Crystal & Space group & System & Theory & Remark & Result \\
\hline
NiAs-type AlAs & P63/mmc & - & optB88-vdW & - & lowest optical phonon at the zone centre (negative if imaginary) 129.3 cm⁻¹ \\
YMg4Ag & P-62m & - & r²SCAN & - & bulk modulus 50 GPa \\
C4H4MnN8O2 & P21/c & - & r²SCAN+rVV10 & - & vibrational free energy (50 K) 163 meV/atom; vibrational free energy (100 K) 162 meV/atom; vibrational free energy (200 K) 154 meV/atom; vibrational free energy (298 K) 142 meV/atom; vibrational free energy (600 K) 81 meV/atom; vibrational free energy (1000 K) -42 meV/atom \\
TiO$_{2}$ (101) [P4$_{2}$/mnm] with a tetragonal ZnF$_{2}$ (101) overlayer, coincidence cell 2 & - & - & r²SCAN+rVV10 with HSE06 band edges & - & valence offset (film less substrate) -1.54 eV; conduction offset (film less substrate) 1.23 eV \\
Cd$_{2}$GeSiP$_{4}$ & I-4 & holes & HSE06 + spin-orbit coupling & - & highest power factor over relaxation time (with a coefficient of at least 100 microvolt per K, 300 K) 13 ×10¹⁰ W/(m K² s) \\
Hf$_{7}$ZrO$_{16}$ & I-4m2 & - & r²SCAN & - & electronic permittivity 4.77; ionic permittivity 99.8; refractive index 2.18; birefringence 0.111; reflectance below the gap 0.138; electronic polarisability 35.5 Å³ per formula unit \\
YCuAgIn & F-43m & (111) surface, ending in Ag over In and, on the other side, ending in Y over Cu & r²SCAN & - & mean surface energy 1.26 J/m²; mean tensile surface stress averaged over directions 2.8 N/m \\
tetragonal TiAl$_{3}$ (101)/trigonal Ge$_{2}$As$_{2}$Te$_{5}$ (0001) contact & - & - & r²SCAN+rVV10 with HSE06 band edges & this method failed a lab check: a barrier's change between two metals on one substrate & electron barrier 0.03 eV; hole barrier 0.42 eV \\
MgZn$_{4}$SSe$_{4}$ & I-4m2 & +2% uniaxial strain along [001], other dimensions held & GGA-PBEsol & - & lowest optical phonon at the zone centre (negative if imaginary) 46.86 cm⁻¹ \\
Zr5BC4 & I4/m & spin-orbit: if heavy & r²SCAN & - & phonon-limited resistivity at 300 K along the best direction in r2SCAN, with any correction for spin-orbit coupling 10.55 μΩ cm; ratio of the highest to the lowest resistivity by direction in r2SCAN, with any correction for spin-orbit coupling 1.14; phonon-limited resistivity at 77 K by Ziman's formula in r2SCAN, with any correction for spin-orbit coupling 0.61 μΩ cm; rise of the phonon-limited resistivity with temperature at 300 K 0.504 % per K; Drude lifetime of the electrons at 300 K in r2SCAN, with any correction for spin-orbit coupling 22.6 fs; plasma energy in r2SCAN, with any correction for spin-orbit coupling 4.33 eV \\
ZrRuSi & Imm2 & - & LDA & - & density of states within about 0.2 eV of the Fermi level 0.908 states/eV per atom \\
Ba$_{3}$Ag$_{4}$In$_{2}$ & C2/m & - & r²SCAN & - & colour CIELAB (L*) 80; colour CIELAB (a*) 2; colour CIELAB (b*) 8; colour CIELAB (C*) 8 \\
NbPd$_{2}$ & Immm & -1% biaxial strain in the (100) plane & PET-OMat-S (machine-learned potential) & - & energy relative to the unstrained cell 2.789 meV/atom; mean in-plane stress, positive in tension -2.838 GPa \\
LaRu$_{2}$SiP & I4mm & - & r²SCAN & - & states at the Fermi level 0.46 per eV per atom \\
CsIF8 & P4/nmm & - & r²SCAN & - & field gradient Vzz (Cs) 6.64 ×10²¹ V/m²; field gradient's asymmetry (Cs) 0.00; quadrupole coupling size (Cs) 0.551 MHz; highest NQR line (Cs) 0.118 MHz; field gradient Vzz (I) 3.14 ×10²¹ V/m²; field gradient's asymmetry (I) 0.00 \\
Hf$_{2}$N$_{2}$Se & P-3m1 & - & HSE06 & - & calculated least direct gap 2.83 eV \\
SrYZn & I4/mmm & - & BEEF-vdW & - & energy of formation -0.13 eV/atom \\
W3O8 & Pbam & - & r²SCAN & - & density 8.18 g/cm³; energy above competing phases 23 meV/atom; cohesive energy 6.50 eV/atom; states at Fermi level 0.17 per eV per atom \\
SbTe & P-3m1 & holes & HSE06 + spin-orbit coupling & - & Seebeck coefficient at 300 K (doping 1e+18 per cm³) 82 μV/K; Seebeck coefficient at 300 K (doping 1e+19 per cm³) 89 μV/K; Seebeck coefficient at 300 K (doping 1e+20 per cm³) 55 μV/K \\
MgZr$_{2}$O$_{5}$ & Cmcm & at 600 K & r²SCAN & - & lattice thermal conductivity (a) 5.0 W/(m K); lattice thermal conductivity (b) 4.0 W/(m K); lattice thermal conductivity (c) 4.8 W/(m K) \\
Ag$_{2}$O$_{3}$ & Fdd2 & - & Boltzmann equation in the hybrid HSE06 & - & share of the lattice thermal conductivity that is tunnelling between modes at 300 K by the Boltzmann equation in HSE06 1.47 %; ratio of the best direction's lattice thermal conductivity to the worst's at 300 K by the Boltzmann equation in HSE06 2.58; lattice thermal conductivity in its worst direction at 300 K by the Boltzmann equation in HSE06 16.50 W/(m K); mean width of the phonons, as a share of their frequency, at 300 K by the Boltzmann equation in HSE06 0.47 %; mean lattice thermal conductivity in HSE06 at 300 K 30.2 W/(m K) \\
La$_{4}$Si$_{2}$O$_{7}$S$_{3}$ & I4$_{1}$/amd & - & r²SCAN & - & strongest infrared line 953 cm-1; strongest infrared line's intensity 2444 km/mol; total infrared intensity 12905 km/mol; highest polar longitudinal frequency 1020 cm-1 \\
VO(PO4) & P4/n & O vacancy, site 2c at 0.25 0.25 0.75 & HSE06 & further charges may be stable & transition level above valence band (+2/+1) 0.95 eV; transition level below conduction band (+2/+1) 2.15 eV \\
Fe$_{3}$Al$_{2}$Si$_{3}$ (001) surface & P-1 & terminated by Si over Fe & r²SCAN & - & work function 4.55 eV \\